DFT results

According to DFT-r2SCAN, Cu10ZrLa (#47) has an unsigned quadrupole coupling constant (QCC) of Zr of 25.5 MHz and a highest Zr NQR frequency of 7.37 MHz. According to r²SCAN+U, NaEuCu2F8 (I422) has an unsigned quadrupole coupling constant (QCC) of Cu of 90.1 MHz, a highest Cu NQR frequency of 45.1 MHz, an electric field gradient V_zz at F of 8.19 ×10²¹ V/m² and an EFG asymmetry parameter η at the F site of 0.32. According to DFT-r2SCAN, TiAsTe (#71) has an unsigned quadrupole coupling constant (QCC) of As of 154 MHz, a highest As NQR frequency of 77.4 MHz, an electric field gradient V_zz at Te of -9.96 ×10²¹ V/m² and an EFG asymmetry parameter η at the Te site of 0.81. According to DFT-r2SCAN, GaPd2La (#62) has an unsigned quadrupole coupling constant (QCC) of Pd of 134 MHz, a highest Pd NQR frequency of 35.8 MHz, an electric field gradient V_zz at Ga of 6.11 ×10²¹ V/m², an EFG asymmetry parameter η at the Ga site of 0.03, an unsigned quadrupole coupling constant (QCC) of Ga of 25.2 MHz and a highest Ga NQR frequency of 12.6 MHz. At the DFT-r2SCAN level, La2TiRh3Ge4 (P-4m2) shows an unsigned quadrupole coupling constant (QCC) of Ti of 9.15 MHz and a highest Ti NQR frequency of 1.96 MHz. According to DFT-r2SCAN, RbMgAlS3 (Cmcm) has an unsigned quadrupole coupling constant (QCC) of Mg of 6.97 MHz, a highest Mg NQR frequency of 2.09 MHz, an electric field gradient V_zz at Al of -2.83 ×10²¹ V/m², an EFG asymmetry parameter η at the Al site of 0.29, an unsigned quadrupole coupling constant (QCC) of Al of 10.0 MHz and a highest Al NQR frequency of 2.96 MHz. According to DFT-r2SCAN, InIr2Nb2Sb (#122) has an unsigned quadrupole coupling constant (QCC) of In of 12.5 MHz, a highest In NQR frequency of 2.08 MHz, an electric field gradient V_zz at Sb of 0.96 ×10²¹ V/m², an EFG asymmetry parameter η at the Sb site of 0.00, an unsigned quadrupole coupling constant (QCC) of Sb of 12.6 MHz and a highest Sb NQR frequency of 3.79 MHz. At the DFT-r2SCAN level, CuBaSi2O6 (#139) shows an unsigned quadrupole coupling constant (QCC) of Cu of 14.5 MHz, a highest Cu NQR frequency of 7.26 MHz, an electric field gradient V_zz at Si of -3.14 ×10²¹ V/m² and an EFG asymmetry parameter η at the Si site of 0.65. According to r²SCAN+rVV10, Bi2InRb3 (#72) has an unsigned quadrupole coupling constant (QCC) of Bi of 604 MHz and a highest Bi NQR frequency of 101 MHz. According to DFT-r2SCAN, Li2SrSiS4 (I-42m) has an unsigned quadrupole coupling constant (QCC) of Sr of 7.85 MHz, a highest Sr NQR frequency of 1.31 MHz, an electric field gradient V_zz at Si of 0.27 ×10²¹ V/m², an EFG asymmetry parameter η at the Si site of 0.00, an electric field gradient V_zz at S of 10.4 ×10²¹ V/m² and an EFG asymmetry parameter η at the S site of 0.14. At the DFT-r2SCAN level, MgCsAsO4 (#148) shows an unsigned quadrupole coupling constant (QCC) of Mg of 0.303 MHz, a highest Mg NQR frequency of 0.091 MHz, an electric field gradient V_zz at As of -5.17 ×10²¹ V/m², an EFG asymmetry parameter η at the As site of 0.00, an unsigned quadrupole coupling constant (QCC) of As of 38.9 MHz and a highest As NQR frequency of 19.5 MHz. At the DFT-r2SCAN level, Ga3CuPt2 (#167) shows an unsigned quadrupole coupling constant (QCC) of Ga of 30.9 MHz and a highest Ga NQR frequency of 15.5 MHz. According to r²SCAN+U, V4Rb2O9 (#84) has an unsigned quadrupole coupling constant (QCC) of V of 8.91 MHz and a highest V NQR frequency of 1.90 MHz. According to r²SCAN+U, Zr2CrBa3O9 (#12) has an unsigned quadrupole coupling constant (QCC) of Zr of 9.28 MHz and a highest Zr NQR frequency of 2.73 MHz. At the r²SCAN+rVV10 level, MnCaBaSe3 (#63) shows an unsigned quadrupole coupling constant (QCC) of Ca of 0.372 MHz, a highest Ca NQR frequency of 0.079 MHz, an electric field gradient V_zz at Mn of -2.62 ×10²¹ V/m², an EFG asymmetry parameter η at the Mn site of 0.42, an unsigned quadrupole coupling constant (QCC) of Mn of 20.9 MHz and a highest Mn NQR frequency of 6.07 MHz. According to DFT-r2SCAN, Li2EuSiSe4 (I-42m) has an unsigned quadrupole coupling constant (QCC) of Eu of 63.2 MHz, a highest Eu NQR frequency of 19.0 MHz, an electric field gradient V_zz at Si of 0.36 ×10²¹ V/m², an EFG asymmetry parameter η at the Si site of 0.00, an electric field gradient V_zz at Se of 26.0 ×10²¹ V/m² and an EFG asymmetry parameter η at the Se site of 0.20. According to DFT-r2SCAN, Cd6ZrSc (#187) has an unsigned quadrupole coupling constant (QCC) of Zr of 20.6 MHz and a highest Zr NQR frequency of 6.18 MHz. At the r²SCAN+U+rVV10 level, MnMgCsCl6 (#5) shows an unsigned quadrupole coupling constant (QCC) of Mg of 3.25 MHz, a highest Mg NQR frequency of 0.866 MHz, an electric field gradient V_zz at Mn of -3.86 ×10²¹ V/m², an EFG asymmetry parameter η at the Mn site of 0.02, an unsigned quadrupole coupling constant (QCC) of Mn of 30.8 MHz and a highest Mn NQR frequency of 9.25 MHz. According to r²SCAN+U, RhNi2Mg2O6 (#12) has an unsigned quadrupole coupling constant (QCC) of Ni of 19.5 MHz, a highest Ni NQR frequency of 9.76 MHz, an electric field gradient V_zz at Rh of -8.66 ×10²¹ V/m² and an EFG asymmetry parameter η at the Rh site of 0.38. According to DFT-r2SCAN, MoCo2Rh (Cmcm) has an unsigned quadrupole coupling constant (QCC) of Co of 21.6 MHz, a highest Co NQR frequency of 4.16 MHz, an electric field gradient V_zz at Rh of -1.56 ×10²¹ V/m² and an EFG asymmetry parameter η at the Rh site of 0.78. At the DFT-r2SCAN level, NbLuSr2O6 (#14) shows an unsigned quadrupole coupling constant (QCC) of Lu of 215 MHz, a highest Lu NQR frequency of 46.0 MHz, an electric field gradient V_zz at Nb of 1.13 ×10²¹ V/m², an EFG asymmetry parameter η at the Nb site of 0.68, an unsigned quadrupole coupling constant (QCC) of Nb of 8.72 MHz and a highest Nb NQR frequency of 1.40 MHz. According to DFT-r2SCAN, GaAuS2 (#166) has an unsigned quadrupole coupling constant (QCC) of S of 7.69 MHz and a highest S NQR frequency of 3.85 MHz. At the r²SCAN+U+rVV10 level, Ta2VF12 (P-1) shows an unsigned quadrupole coupling constant (QCC) of V of 0.661 MHz and a highest V NQR frequency of 0.135 MHz. At the DFT-r2SCAN level, ZnLaKS3 (#62) shows an unsigned quadrupole coupling constant (QCC) of La of 34.4 MHz, a highest La NQR frequency of 6.88 MHz, an electric field gradient V_zz at Zn of -3.49 ×10²¹ V/m², an EFG asymmetry parameter η at the Zn site of 0.98, an unsigned quadrupole coupling constant (QCC) of Zn of 10.3 MHz and a highest Zn NQR frequency of 2.74 MHz. According to r²SCAN+rVV10, RuBrCl2 (#40) has an unsigned quadrupole coupling constant (QCC) of Br of 292 MHz and a highest Br NQR frequency of 148 MHz. At the DFT-r2SCAN level, K2PaNpO6 (Fm-3m) shows an unsigned quadrupole coupling constant (QCC) of O of 0.810 MHz and a highest O NQR frequency of 0.231 MHz. According to DFT-r2SCAN, In6Ni4Ba (#121) has an unsigned quadrupole coupling constant (QCC) of Ni of 9.37 MHz and a highest Ni NQR frequency of 4.69 MHz. At the DFT-r2SCAN level, NiCoGe2 (#26) shows an unsigned quadrupole coupling constant (QCC) of Ni of 6.31 MHz and a highest Ni NQR frequency of 3.26 MHz. According to r²SCAN+U, MoSb4O12 (I4/mmm) has an unsigned quadrupole coupling constant (QCC) of Sb of 181 MHz and a highest Sb NQR frequency of 50.1 MHz. At the DFT-r2SCAN level, Ba2OF2 (#72) shows an unsigned quadrupole coupling constant (QCC) of O of 1.18 MHz, a highest O NQR frequency of 0.318 MHz, an electric field gradient V_zz at F of 1.25 ×10²¹ V/m² and an EFG asymmetry parameter η at the F site of 0.48. According to DFT-r2SCAN, ScRu2IrC (P4/mmm) has an unsigned quadrupole coupling constant (QCC) of Ru of 46.0 MHz, a highest Ru NQR frequency of 13.0 MHz and an EFG asymmetry parameter η at the C site of 0.00. At the DFT-r2SCAN level, TiAg4S4 (#121) shows an unsigned quadrupole coupling constant (QCC) of S of 2.46 MHz and a highest S NQR frequency of 1.24 MHz.